[DFT (r2SCAN)] La2Ni3PtSi4 (space group P-4m2): real permittivity ε′ at 633 nm = 1.4, imaginary relative permittivity (2nk) at 633 nm = 13
[DFT (r2SCAN)] Cu7Mg2Y3 (space group R-3m): real permittivity ε′ at 633 nm = -9.4, imaginary relative permittivity (2nk) at 633 nm = 11
[DFT (r2SCAN)] ZnAuCu2 (space group P4/mmm): real permittivity ε′ at 633 nm = -12, imaginary relative permittivity (2nk) at 633 nm = 5.0
[DFT (r2SCAN)] Pt3Ca2Ge4 (space group Cmce): real permittivity ε′ at 633 nm = -4.5, imaginary relative permittivity (2nk) at 633 nm = 19
[DFT (r2SCAN)] Pt2Ag8Au (space group C2/m): real permittivity ε′ at 633 nm = -11, imaginary relative permittivity (2nk) at 633 nm = 12
[DFT (r2SCAN)] InScSr (space group P63/mmc): real permittivity ε′ at 633 nm = -4.9, imaginary relative permittivity (2nk) at 633 nm = 15
[DFT (r2SCAN)] La2IrZnIn (space group P21/m): real permittivity ε′ at 633 nm = -0.30, imaginary relative permittivity (2nk) at 633 nm = 20
[DFT (r2SCAN)] Al2Pt9Ta (space group P4/mmm): real permittivity ε′ at 633 nm = 18, imaginary relative permittivity (2nk) at 633 nm = 35
[DFT (r2SCAN)] Ga4Ir2La3 (space group C2/m): real permittivity ε′ at 633 nm = -0.48, imaginary relative permittivity (2nk) at 633 nm = 18
[DFT (r2SCAN)] B2 GaRh: real permittivity ε′ at 633 nm = 5.4, imaginary relative permittivity (2nk) at 633 nm = 13
[DFT (r2SCAN)] HfRhZn11 (space group C2/m): real permittivity ε′ at 633 nm = -3.5, imaginary relative permittivity (2nk) at 633 nm = 18
[DFT (r2SCAN)] SnIr3Mg2 (space group R-3m): real permittivity ε′ at 633 nm = -4.7, imaginary relative permittivity (2nk) at 633 nm = 25
[DFT (r2SCAN)] Zn2PtSc2 (space group Cmmm): real permittivity ε′ at 633 nm = -4.8, imaginary relative permittivity (2nk) at 633 nm = 12
[DFT (r2SCAN)] LaNiAgP2 (space group P4/nmm): real permittivity ε′ at 633 nm = 6.4, imaginary relative permittivity (2nk) at 633 nm = 13
[DFT (r2SCAN)] CuPdLaGe2 (space group P4/nmm): real permittivity ε′ at 633 nm = -1.3, imaginary relative permittivity (2nk) at 633 nm = 14
[DFT (r2SCAN)] Zn7Mg2 (space group R-3m): real permittivity ε′ at 633 nm = -18, imaginary relative permittivity (2nk) at 633 nm = 28